Ag2MgF8 (No. 124) / HSE06 with independent particles, at long wavelengths / HSE06 independent-particle birefringence in the long-wavelength limit 0.166 / n(0) (HSE06, IPA) 1.74